First-principles data

Task: estimate the Boltzmann transport at a constant relaxation time (r²SCAN's bands fitted to HSE06's, with spin-orbit coupling) result for chalcopyrite copper aluminum telluride (temperature: 600, bands: hse06, doping: 19).
Answer: thermopower at n = 10¹⁹ cm⁻³ and T = 600 K within the constant scattering time approximation -382 uV/K, conductivity mass of electrons (n = 10¹⁹ cm⁻³, T = 600 K) 0.33 m0, Nv*K* (n-type, 10¹⁹ cm⁻³, 600 K) 5.2, n-type PF_max (600 K, τ = 10 fs) 73.3 μW/(cm K²), maximum n-type power factor along the best axis at 600 K (τ = 10 fs) 79.4 μW/(cm K²) and n-type power factor anisotropy at 600 K (best-axis peak over worst-axis value at the same doping) 1.3